formula  space group  theory  remark  magnetic moment per formula unit [μB]
SrGa2Sn3  Pmc21  r²SCAN  -  0.00
KCeRu2O6  P4/mmm  LAK  doubtful: the cells may be in different spin or electronic states, so their differences needn't come from the stated change; another spin order may be lower  3.85
CdMnS₂  P-4m2  PBEsol+SOC  not the ground state  5.00
As2O3  Pccn  r²SCAN  -  0.00
Al₃CoMn₂  P4/mmm  MVS  doubtful; other calculations of this phase find no net moment  5.51
P₂O₂Cl₈  P-1  r²SCAN+D4  -  0.00
CrOF  Pmmn  r²SCAN+rVV10  -  0.00
InTlBrCl  P2₁/m  r²SCAN+rVV10  -  0.00
Fe₈Nb₄Ca  P6/mmm  r²SCAN  -  0.00
Mn2PtAl  I4/mmm  r²SCAN  -  0.00
Ga₆V₂Hf₃  Pmmn  r²SCAN  -  0.00
monoclinic HfO2  P21/c  r²SCAN  -  0.00